crystal; space group; theory; ΔHf [eV/atom]
LaPtGe; I41md; DFT-r2SCAN; -1.2
Tl2UOF5; I4mm; r2SCAN+rVV10; -2.9